Calculated properties

Calculations on monoclinic Pd7Se2 (001) [P21/c, no. 14] (top layer half a layer of Pd, then Pd) with r2SCAN meta-GGA yield a workfunction of 4.95 eV.